Simulation summary

r2SCAN with spin–orbit coupling run on potassium yttrium borohydride [Cmcm, orthorhombic], conduction electrons finished: 300 K Seebeck coefficient when doped to 1e+18 carriers per cubic centimeter = -612 uV/K, 300 K Seebeck coefficient when doped to 1e+19 carriers per cubic centimeter = -414 uV/K, 300 K Seebeck coefficient when doped to 1e+20 carriers per cubic centimeter = -221 uV/K, 300 K Seebeck coefficient when doped to 1e+21 carriers per cubic centimeter = -67 uV/K